According to r²SCAN, a L12 ZrAl3(111) slab in Pm-3m, no. 221 (top layer ZrAl3, then ZrAl3) has a γ_surf of 1.09 J/m^2.
At the r²SCAN level, the (10-17) surface of NaLiYScSeS3 in R3m shows a γ_surf of 0.50 J/m^2.
At the r²SCAN level, a Cd2ZnAlSi2As5S(010) slab in P1, no. 1 shows a γ_surf of 0.61 J/m^2.
At the r²SCAN+rVV10 level, the (131) surface of BaGaAlS4 in Fddd shows a γ_surf of 0.63 J/m^2.
At the r²SCAN level, a (13-5)-oriented surface of tantalum molybdenum nitride (TaMo5N9) in Cm, no. 8 (remark: perhaps lowered by a distortion) shows a γ_surf of 2.10 J/m^2.
At the r²SCAN level, the (11-22) surface of hcp Hf in P63/mmc shows a γ_surf of 2.17 J/m^2.
At the PET-OMAD-S (machine-learned potential) level, the (11-20) surface of RbScHgBr6 in P312 (10.6 Å film) shows a γ_surf of 0.11 J/m^2.
According to mBEEF, the (010) surface of Ta2SnO6 in C2/m (5.8 Å film) (remark: doubtful: it includes the strain energy of another functional's geometry) has a γ_surf of 0.71 J/m^2.
At the r²SCAN level, the (20-21) surface of UPd2Al3 in P6/mmm shows a γ_surf of 1.67 J/m^2.
According to r²SCAN+rVV10, a wurtzite-derived Mg2SbN3(100) slab has a γ_surf of 1.56 J/m^2.
At the r²SCAN level, an intermetallic Y8VNi7Bi8(100) slab in F-43m, no. 216 (remark: may be polar) shows a γ_surf of 1.10 J/m^2.
At the r²SCAN level, the (101) surface of TaNb3B4O16 in P-4m2 shows a γ_surf of 0.95 J/m^2.
At the CHGNet 0.3.0 (machine-learned potential) level, a sigma-Ni2P2O7(010) slab (4.9 Å film) (remark: not the ground state) shows a γ_surf of 0.39 J/m^2.
According to r²SCAN, a SrHf(AsO4)2(001) slab in C2/m, no. 12 (top layer a half layer of Sr, then O) has a γ_surf of 0.68 J/m^2.
According to r²SCAN+rVV10, the (101) surface of L10 PdZn in P4/mmm has a γ_surf of 1.64 J/m^2.
At the r²SCAN level, a (102)-oriented surface of gadolinium copper arsenide (GdCuAs2) in P4/nmm, no. 129 (top layer CuAs, then Gd) shows a γ_surf of 0.90 J/m^2.
According to BLYP+D3, an ordered CdS0.75Te0.25(11-20) slab in R3m, no. 160 (4.2 Å film) (remark: doubtful: it includes the strain energy of another functional's geometry) has a γ_surf of 0.52 J/m^2.
At the r²SCAN level, a (122)-oriented surface of calcium tantalum oxide (Ca3Ta2O8) in P-1, no. 2 shows a γ_surf of 0.93 J/m^2.
At the r²SCAN level, the (21-30) surface of Hf2Sn in P63/mmc shows a γ_surf of 1.50 J/m^2.
According to r²SCAN, an intermetallic YAuIn2(021) slab in Cmcm, no. 63 has a γ_surf of 0.82 J/m^2.
At the r²SCAN level, an intermetallic Ca3Ag3Ga8(123) slab in Immm, no. 71 shows a γ_surf of 0.93 J/m^2.
At the r²SCAN level, a (10-1)-oriented surface of molybdenum arsenide (Mo10As7) in Pm, no. 6 shows a γ_surf of 1.01 J/m^2.
According to r²SCAN+U+rVV10, a (11-20)-oriented surface of molybdenum bromide (MoBr3) in P63/mcm, no. 193 has a γ_surf of 0.13 J/m^2.
At the r²SCAN level, a (10-13)-oriented surface of vanadium gallium nitride (V2GaN) in P63/mmc, no. 194 shows a γ_surf of 1.98 J/m^2.